Computed values

According to HSE06, monoclinic GaNF (#12) has a computed smallest direct gap of 4.091 eV.

At the DD-RSH-CAM level, rhombohedral BeZn4S4Se (#160) shows a computed smallest direct gap of 3.600 eV.

According to LDA, cubic Rn (#229) has a computed smallest direct gap of 4.386 eV.

At the HSE06 level, rhombohedral ZnPbSSe (#160) shows a computed smallest direct gap of 1.247 eV.